Computed values

crystal & space group & method & result \\
\hline
La3 N4 Zr1 & Cmmm & r2SCAN & ΔE_hull 64 meV per atom; E_coh 6.16 eV atom⁻¹; density of states at the Fermi level 0.19 per eV per atom; γ_bare 3.60 mJ/(mol K²); calculated density 7.08 g cm⁻³ \\
Au2 Ir1 Zn6 & C2/m & r2SCAN & ΔE_hull 6 meV per atom; E_coh 2.77 eV atom⁻¹; density of states at the Fermi level 0.25 per eV per atom; γ_bare 5.31 mJ/(mol K²); calculated density 12.42 g cm⁻³; E_form (SOC) -0.239 eV atom⁻¹ \\
Ge1 Ni3 Rh4 & I4/mmm & r2SCAN & ΔE_hull 50 meV per atom; E_coh 5.08 eV atom⁻¹; density of states at the Fermi level 0.61 per eV per atom; γ_bare 11.52 mJ/(mol K²); calculated density 10.73 g cm⁻³ \\
Co1 Ru1 Sc4 & P4/mmm & r2SCAN & ΔE_hull 0.0 meV per atom; E_coh 4.89 eV atom⁻¹; density of states at the Fermi level 0.33 per eV per atom; γ_bare 4.62 mJ/(mol K²); calculated density 4.81 g cm⁻³ \\